| crystal | symmetry | functional | result |
|---|---|---|---|
| orthorhombic YPt2As | Pnma | r²SCAN | magnetic moment 0.00 μB/formula unit |
| orthorhombic K2Cu3InS4 | C222 | PBE | magnetic moment 0.00 μB/formula unit |
| hexagonal Ba3IrN3 | P6_3/m | PBEsol | total magnetic moment per formula unit 0.00 μB |
| hexagonal Ti5C2S | P6_3mc | r²SCAN | total spin moment per formula unit 0.00 μB |